1. B$_{2}$NP (space group Cmm2): PBE+D3(BJ) conventional cell volume (8 atoms) 100.2 Å³, volume per atom 12.52 Å³
2. zirconium monogermanide (space group P6$_{3}$/mmc): r²SCAN conventional cell volume (Z = 2) 85.86 Å³
3. Bi$_{8}$Se$_{3}$Te (space group P3m1): r2SCAN+D3(BJ) conventional cell volume 381.4 Å³, number of atoms in the cell 12, volume per atom 31.79 Å³
4. HgZn$_{4}$SeTe$_{4}$ (space group Cm): GGA-PBEsol conventional cell volume 557.2 Å³, number of formula units Z 2, volume per atom 27.86 Å³
5. platinum carbide in the zinc-blende structure: r2SCAN+rVV10 conventional cell volume (Z = 4) 102.7 Å³
6. AlScIrPt (space group F-43m): HSE conventional cell volume 246.5 Å³, number of formula units Z 4, volume per atom 15.40 Å³
7. BaLaYSnOS (space group Cmcm): r2SCAN+rVV10 conventional cell volume 607.7 Å³, number of formula units Z 4
8. Ba$_{4}$Sn$_{3}$GeO$_{12}$ (space group P1): r²SCAN conventional cell volume 363.9 Å³, number of formula units Z 1, volume per atom 18.20 Å³
9. GdO(OH) (space group P21/m): r²SCAN conventional cell volume (Z = 2) 92.80 Å³
10. shandite-type Pd$_{3}$Tl$_{2}$S$_{2}$: r²SCAN conventional cell volume (hexagonal axes) 424.6 Å³, number of formula units Z 3
11. Tm$_{3}$TaPt$_{12}$ (space group P4/mmm): r²SCAN conventional cell volume (Z = 1) 262.6 Å³
12. CsRh3Bi5 (space group P6/mmm): r²SCAN conventional cell volume 279.9 Å³, number of formula units Z 1
13. Al$_{5}$SbAs$_{4}$ (space group Immm): HSE conventional cell volume (20 atoms) 381.9 Å³
14. YPt17O36 (space group P-3m1): optB86b-vdW conventional cell volume (54 atoms) 643.1 Å³
15. rhombohedral gallium fluoride: GGA-PBEsol conventional cell volume (hexagonal axes) 283.6 Å³, number of atoms in the cell 24
16. LiBaMgAlGeN4 (space group I-4): r²SCAN conventional cell volume (72 atoms) 925.2 Å³